First-principles data

We ran r²SCAN+rVV10 on RbNaPtC2 [P-3m1] and found that its conventional cell volume (10 atoms) is 226.3 Å³ and its volume per atom is 22.63 Å³.
When SbGaP2 [P3m1] is calculated with MACE-MPA-0 (machine-learned potential), the volume of the unit cell is 106.1 Å³ and the number of atoms in the cell is 4.
When LuNaO2 [I4_1/amd] is calculated with r²SCAN, the cell volume V is 204.1 Å³ and the number of atoms in the cell is 16.
We ran SCAN on sodium metasilicate [Cmc2_1] and found that its conventional cell volume (Z = 4) is 301.0 Å³.
We ran GGA-PBE on TaWMo2N4 [Pmm2] and found that its unit cell volume (Z = 1) is 83.50 Å³.
When rutile GeO2 [P42/mnm] is calculated with rigid-ion Morse (force field), the volume of the unit cell (Z = 2) is 56.42 Å³.
When Sn5C3Ge2 [R3m] is calculated with GGA-PBE, the volume of the unit cell (hexagonal axes, 30 atoms) is 617.0 Å³ and the volume per atom is 20.57 Å³.
When AlScGa2In4N8 [C2] is calculated with r²SCAN+D3(BJ), the volume of the unit cell is 430.7 Å³ and the number of formula units Z is 2.
We ran vdW-DF-C09 on SnMg4Se4Te [R3m] and found that its unit cell volume (hexagonal axes, 30 atoms) is 693.0 Å³.
When CuAlS2 [R-3m] is calculated with PBEsol+U, the cell volume (hexagonal axes) is 220.2 Å³, the number of atoms in the cell is 12 and the volume per atom is 18.35 Å³.
When C2H12F4N2O2V [P2_1] is calculated with r²SCAN+U+rVV10, the cell volume is 361.6 Å³ and the number of formula units Z is 2.
We ran PET-OMAD-S (machine-learned potential) on ordered Ge0.5Si0.5C [P6_3mc] and found that its volume of the unit cell (8 atoms) is 88.85 Å³.
When PbTlRbBr6 [P312] is calculated with r²SCAN+rVV10, the unit cell volume (9 atoms) is 345.9 Å³ and the volume per atom is 38.43 Å³.
We ran GGA-PBEsol on Ga2BaSiSe6 [P1] and found that its unit cell volume (Z = 1) is 257.8 Å³.
When Co3Ir2 [P2/c] is calculated with r²SCAN, the cell volume V is 250.4 Å³ and the number of atoms in the cell is 20.
We ran PET-OMat-S (machine-learned potential) on AlIn3Sb4 [Amm2] and found that its volume of the conventional unit cell is 558.2 Å³ and its number of formula units Z is 2.
We ran PET-OMat-S (machine-learned potential) on SnPdMg5 [P4/mmm] and found that its unit cell volume (7 atoms) is 151.1 Å³.
We ran r²SCAN on W3Nb [Immm] and found that its unit cell volume is 130.7 Å³, its number of formula units Z is 2 and its volume per atom is 16.34 Å³.
We ran GGA-PBE on BaSbCl [Cc] and found that its conventional cell volume is 457.1 Å³, its number of formula units Z is 4 and its volume per atom is 38.09 Å³.
When In2PAs [R3m] is calculated with GGA-PBEsol, the unit cell volume (hexagonal axes) is 642.3 Å³, the number of formula units Z is 6 and the volume per atom is 26.76 Å³.
When Bi2CoZr3Hf3 [P-62m] is calculated with DFT-LDA, the cell volume V (9 atoms) is 185.6 Å³.
When AlAg2 [I4/mmm] is calculated with GGA-PBEsol, the conventional cell volume is 95.98 Å³ and the number of formula units Z is 2.
We ran r²SCAN+rVV10 on Cu15Hg8ReSi8Te24S8 [P1] and found that its unit cell volume (Z = 1) is 1619 Å³.
When ZnSnO2 [P-4m2] is calculated with r²SCAN, the unit cell volume is 60.17 Å³, the number of atoms in the cell is 4 and the volume per atom is 15.04 Å³.
When OsLi4H6 [R-3c] is calculated with r²SCAN, the conventional cell volume (hexagonal axes, 66 atoms) is 587.4 Å³.
When SnRhMnTi [F-43m] is calculated with r²SCAN, the conventional cell volume (16 atoms) is 252.5 Å³.
We ran GGA-PBEsol on CoIr3 [Imm2] and found that its cell volume (8 atoms) is 106.8 Å³.
We ran optB86b-vdW on zirconium silicon sulfide [P4/nmm] and found that its volume of the conventional unit cell is 101.7 Å³ and its number of formula units Z is 2.
We ran MACE-MPA-0 (machine-learned potential) on In2Ni2LaMg [P-3m1] and found that its unit-cell volume (6 atoms) is 126.3 Å³.
We ran r²SCAN+D3(BJ)-ATM on CdCsSbCl6 [P312] and found that its cell volume V (Z = 1) is 314.9 Å³.
When Zn3Mg2O5 [Imm2] is calculated with PET-OMAD-S (machine-learned potential), the unit cell volume is 237.1 Å³ and the number of formula units Z is 2.
When Al2FeMn4O [P-3m1] is calculated with GGA-PBEsol, the unit cell volume is 88.08 Å³ and the number of atoms in the cell is 8.